* NiPdGaF6 (space group C2/c), at 300 K: r²SCAN+U wavenumber below which modes carry 50% of the heat in a polycrystal with 100 nm grains 57 cm-1, wavenumber below which modes carry 90% of the heat in a polycrystal with 100 nm grains 197 cm-1
* Mg2Al3TiS8 (space group R-3m), temperature: 300 K: r2SCAN wavenumber below which modes carry 50% of the heat in a polycrystal with 100 nm grains 84 cm-1, wavenumber below which modes carry 90% of the heat in a polycrystal with 100 nm grains 243 cm-1
* CdPt3O6 (space group Cmmm), temperature: 600 K: r2SCAN wavenumber below which modes carry 50% of the heat in a polycrystal with 100 nm grains 106 cm-1, wavenumber below which modes carry 90% of the heat in a polycrystal with 100 nm grains 254 cm-1
* MgZrPt2Sb2 (space group I-42d), temperature: 300 K: r2SCAN wavenumber below which modes carry 50% of the heat in a polycrystal with 100 nm grains 58 cm-1, wavenumber below which modes carry 90% of the heat in a polycrystal with 100 nm grains 115 cm-1